compound, symmetry, theory, unit cell volume (hexagonal axes) [Å³], number of formula units Z
Al2PAs, R3m, PET-OMAD-S (machine-learned potential), 259.6, 3